hexagonal Sr7H12At2 [P-6, #174] by r²SCAN => average electron effective mass 2.20 mₑ